Calculated properties

HSE06 run on Ag3Bi in #194 finished: theoretical band gap = 0.0 eV
HSE06 run on AgCO2N3 in #57 finished: theoretical band gap = 4.0 eV
PBEsol run on RuPb2 in #140, at 1.5 GPa finished: softest optical mode frequency at q = 0 (negative if unstable) = 51.57 cm^-1
LDA run on Ba2PdAuP2 in #187 (remark: doubtful: it includes the strain energy of another functional's geometry) finished: E_form = -1.0 eV atom⁻¹
r2SCAN+rVV10 run on Mo2B(001) grown on Si(100) (remark: this method failed a lab check: work of separation) finished: W_sep = 4.10 J m-2
r2SCAN run on rock-salt HfC in Fm-3m, at 600 K finished: heat-carrier mean free path (median) = 44 nm, median vg of heat-carrying phonons = 2.4 km/s, median phonon scattering time for heat-carrying modes = 16 ps
r2SCAN run on tantalum digermanide (TaGe2) in #139 finished: wavelength at the reflectance minimum = 580 nm, reflectance at the dip = 52 %
r2SCAN run on Pd2Cu2InSn in #107, -0.8% biaxial strain in the (110) plane finished: density of electronic states g(E) within roughly 0.2 eV on either side of the Fermi level = 0.396 states/eV per atom, total energy per atom referenced to zero strain = 1.470 meV per atom, ⟨σ∥⟩ (tension positive) = -1.568 GPa